First-principles data

PBEsol run on Ir (iridium) finished: conventional cell volume = 56.32 Å³, number of atoms in the cell = 4
BEEF-vdW run on ScCd2 in P6/mmm, No. 191 finished: unit cell volume = 67.70 Å³, number of atoms in the cell = 3, volume per atom = 22.57 Å³
MACE-MPA-0 (machine-learned potential) run on MnGaB in Cmmm, No. 65 finished: conventional cell volume = 132.5 Å³, number of formula units Z = 4
PBE+D3(BJ) run on rock salt lanthanum monoselenide in Fm-3m, No. 225 finished: unit cell volume = 219.9 Å³, number of atoms in the cell = 8
LDA run on Pb3SnS4 in Pm-3m, No. 221 finished: volume of the conventional unit cell = 199.7 Å³, number of atoms in the cell = 8
PBEsol run on CaMn2P2 in P-3m1, No. 164 finished: conventional cell volume = 80.62 Å³, number of formula units Z = 1
GFN1-xTB (tight binding) run on In2B2Al3As7 in R3m, No. 160 finished: volume of the conventional unit cell (hexagonal axes, Z = 3) = 853.0 Å³, volume per atom = 20.31 Å³
r2SCAN run on Rb2MgZnF6 in P4/mmm, No. 123 finished: unit-cell volume = 136.3 Å³, number of formula units Z = 1
r2SCAN run on FeB-type hafnium monosilicide finished: volume of the conventional unit cell (Z = 4) = 135.1 Å³, volume per atom = 16.88 Å³
BLYP run on UAs2 (uranium diarsenide) in P4/nmm, No. 129 finished: cell volume V = 138.9 Å³, number of atoms in the cell = 6
r2SCAN+rVV10 run on L10 GaMn in P4/mmm (remark: not the ground state; doubtful: it relaxed to a cell whose proportions differ from the given one's by over 8%) finished: volume of the conventional unit cell = 29.21 Å³, number of atoms in the cell = 2
r2SCAN run on CsO4I in F-43m, No. 216 finished: volume of the conventional unit cell (Z = 4) = 598.1 Å³
MACE-MPA-0 (machine-learned potential) run on Pb3HgSeTe3 in Amm2, No. 38 finished: unit cell volume = 558.4 Å³, number of atoms in the cell = 16
r2SCAN run on shandite-type Rh3Sn2S2 finished: conventional cell volume (hexagonal axes) = 373.1 Å³, number of atoms in the cell = 21
PBE+D3 run on Al3As2P in P3m1, No. 156 finished: unit cell volume (6 atoms) = 133.6 Å³
r2SCAN run on PdCu6Au12 in R-3, No. 148 finished: unit-cell volume (hexagonal axes) = 890.3 Å³, number of atoms in the cell = 57
PBE+D2 run on Ge (germanium) finished: unit cell volume = 179.1 Å³, number of atoms in the cell = 8
TM run on KLiCdO2 in P3m1 finished: conventional cell volume (5 atoms) = 72.48 Å³
r2SCAN run on NbRhIrGa in I-4m2, No. 119 finished: unit-cell volume (8 atoms) = 119.0 Å³
HSE03 run on AgSn2Te3 in Immm, No. 71 finished: unit cell volume = 349.1 Å³, number of formula units Z = 2
r2SCAN run on UVSe3 in Pnma, No. 62 finished: unit cell volume = 452.6 Å³, number of formula units Z = 4
r2SCAN0 run on ScNb3O6 in P6322, No. 182 finished: volume of the conventional unit cell = 233.6 Å³, number of atoms in the cell = 20
r2SCAN run on Lu2O2Te in P-3m1, No. 164 finished: volume of the conventional unit cell = 89.15 Å³, number of atoms in the cell = 5
r2SCAN+rVV10 run on CuCoCr2Te6 in P3m1 finished: volume of the conventional unit cell (40 atoms) = 978.4 Å³